Simulation summary

| formula | symmetry | case | theory | remark | result |
|---|---|---|---|---|---|
| CdZnV4O8 | I-4 | - | r2SCAN+U | - | net magnetic moment μ 0.0 μB/atom |
| orthorhombic BaAl₄O₇ | Pnma, #62 | - | HSE06 | - | calculated energy gap 6.1 eV |
| tetragonal VMoH₄ | P4/mmm, #123 | spin polarization neglected | r2SCAN | - | formation energy -0.1 eV per atom |
| tetragonal BeZn₂P₂ | I4̄2d, #122 | - | HSE06 | - | mean atomic volume 17 Å³ per atom |
| In3P2As | I-4m2 | (100) surface, 8.5 Å film | PBE | - | ⟨d_NN⟩ 2.571 Å; geometric slab thickness excluding atomic radii 6.983 Å; smallest interatomic separation 2.542 Å |
| orthorhombic BaAgInBi | Cmcm, #63 | - | r2SCAN | - | net magnetic moment μ 0.0 μB/atom |
| Bi dissolved in Rh at 800°C under −0.5 GPa | - | - | VASP (PBE) | positive pressure is hydrostatic tension | impurity–vacancy exchange barrier 0.560 eV; solute relaxation volume Ω_rel 9.51 Å^3; attempt rate 2.08 THz; solute diffusion coefficient as log₁₀ D (D in cm²/s) -14.37 |
| tetragonal GeP | - | - | PBEsol | - | electrical resistivity at 300 K 6 μΩ cm |